DFT results

HgZnSn2Sb4 (space group I-4), pressurized to 4.5 GPa by GGA-PBEsol (remark: without LO-TO splitting) -> highest optical phonon frequency at Γ 220 1/cm
Rb2KInBr4 (space group P2/m), uniaxially strained by +1% along [001] by r²SCAN (remark: without LO-TO splitting) -> highest optical phonon frequency at Γ 119 1/cm
Ta2V3 (space group Fmmm) by GGA-PBEsol (remark: without LO-TO splitting) -> highest optical phonon frequency at Γ 248 1/cm
ZnAl3As3S (space group Pmn21) by HSEsol (remark: without LO-TO splitting) -> highest optical phonon frequency at Γ 394 1/cm
Mg2CdHgTe4 (space group P3m1), +2% (0001) biaxial strain by GGA-PBEsol (remark: without LO-TO splitting) -> highest optical phonon frequency at Γ 254 1/cm
LaGe2NbO8 (space group I-4) by GGA-PBEsol (remark: without LO-TO splitting) -> highest optical phonon frequency at Γ 752 1/cm
Sr5Al3F19 (space group I4/m) by r²SCAN (remark: has imaginary modes; without LO-TO splitting) -> highest optical phonon frequency at Γ 715 1/cm
Hf5Ga2C3 (space group R-3m) by r²SCAN (remark: without LO-TO splitting) -> highest optical phonon frequency at Γ 623 1/cm
Ti2SiN (space group R-3m) by HSE (remark: without LO-TO splitting) -> highest optical phonon frequency at Γ 628 1/cm
Sr3Ag2Sc2O5S2 (space group I4/mmm) by r²SCAN (remark: has imaginary modes; without LO-TO splitting) -> highest optical phonon frequency at Γ 752 1/cm
La2RhAuC (space group P4/mmm) by HSE (remark: without LO-TO splitting) -> highest optical phonon frequency at Γ 696 1/cm
AgMnSe2 (space group R3m) by SevenNet-l3i5 (machine-learned potential) (remark: without LO-TO splitting) -> highest optical phonon frequency at Γ 202 1/cm
Ca2In4SO7 (space group R3m) by GGA-PBEsol (remark: without LO-TO splitting) -> highest optical phonon frequency at Γ 556 1/cm
Ca2AgInSe4 (space group I-42m) by r²SCAN (remark: without LO-TO splitting) -> highest optical phonon frequency at Γ 221 1/cm
Li2Mg2TlGaO6 (space group C2) by r²SCAN+D3(BJ) (remark: without LO-TO splitting) -> highest optical phonon frequency at Γ 610 1/cm
Hg2Zn3Se4Te (space group Imm2) by MACE-MPA-0 (machine-learned potential) (remark: without LO-TO splitting) -> highest optical phonon frequency at Γ 205 1/cm